## NbPdGe (Pnma)
r2SCAN results
unit cell volume: 190.3 Å³
number of atoms in the cell: 12

## RbKNa2S2 (P4mm)
SevenNet-0 (machine-learned potential) results
unit cell volume: 166.8 Å³
number of formula units Z: 1
volume per atom: 27.80 Å³

## lanthanum aluminum oxide (LaAlO3) (I4/mcm)
PET-MAD-S 1.6 (machine-learned potential) results
unit cell volume (Z = 4): 215.9 Å³
volume per atom: 10.80 Å³

## PbCoCu2O4 (P4/mmm)
PBEsol results
unit cell volume (Z = 1): 105.5 Å³